First-principles data

Ba2PdO4 [Cmmm, no. 65] by WC => volume of the unit cell 269.7 Å³, number of atoms in the cell 14
Ge-IV by Tersoff (force field) => volume of the conventional unit cell 335.6 Å³, number of atoms in the cell 16
ZnGeTi2O6 [R3, no. 146] by PBE => cell volume V (hexagonal axes) 341.2 Å³, number of atoms in the cell 30, volume per atom 11.37 Å³
Yb2VO4 [P4_2/ncm, no. 138] by HSE06 => unit-cell volume (Z = 4) 345.0 Å³
Mg2Zn5S5Te2 [R3m, no. 160] by PET-OMat-S (machine-learned potential) => unit cell volume (hexagonal axes) 991.6 Å³, number of formula units Z 3
NiGe2F6 [C2/m] by rev-vdW-DF2 => cell volume 273.5 Å³, number of atoms in the cell 18, volume per atom 15.19 Å³
ZrSnTe4 [Cmmm, no. 65] by r²SCAN => volume of the conventional unit cell 415.7 Å³, number of formula units Z 2, volume per atom 34.64 Å³
AgAu2In2 [P4/mbm, no. 127] by r²SCAN => cell volume (Z = 2) 206.6 Å³
Na2Ca2PAs [P4mm] by LDA => conventional cell volume 164.3 Å³, number of atoms in the cell 6
BaSrP2Se6 [P2_1, no. 4] by HSEsol => conventional cell volume 546.0 Å³, number of formula units Z 2
A15 Nb3Sn [Pm-3n] by HSE06 => volume of the conventional unit cell 147.7 Å³, number of formula units Z 2
NaMgHgSb [F-43m, no. 216] by PBEsol => unit cell volume 374.1 Å³, number of formula units Z 4
InCdSb [R3m] by PBEsol => volume of the conventional unit cell (hexagonal axes, Z = 6) 488.2 Å³, volume per atom 27.12 Å³
NbRu2Pt [Fm-3m, no. 225] by PET-MAD-S 1.6 (machine-learned potential) => unit cell volume (Z = 4) 240.6 Å³, volume per atom 15.04 Å³
MgAg2GeS4 [P-42m, no. 111] by AM05 => unit-cell volume (8 atoms) 178.4 Å³
CaAlGaTe4 [Ama2, no. 40] by PET-OMat-S (machine-learned potential) => conventional cell volume 907.1 Å³, number of formula units Z 4, volume per atom 32.40 Å³
Y2RuAu [P4/mmm, no. 123] by r²SCAN => conventional cell volume (Z = 1) 85.16 Å³
Ga4GeSb2Se [I-4] by r2SCAN+rVV10 => unit cell volume (16 atoms) 414.6 Å³
YRhSi3 [I4mm, no. 107] by PBEsol => unit cell volume 165.9 Å³, number of formula units Z 2
Al4Se3S [P3m1, no. 156] by PBE+D3(BJ) (remark: doubtful) => unit cell volume 190.0 Å³, number of formula units Z 1
HfMoRu [P4mm, no. 99] by r²SCAN => volume of the conventional unit cell (Z = 26) 1282 Å³
ZrGe2SiO8 [Immm] by PET-MAD-S 1.6 (machine-learned potential) => cell volume 236.6 Å³, number of atoms in the cell 24
Mg2Si2(BF4)3F9 [P3, no. 143] by r²SCAN => cell volume (28 atoms) 336.8 Å³
PbCuSe2 [P4/mmm, no. 123] by r²SCAN => unit cell volume 92.85 Å³, number of formula units Z 1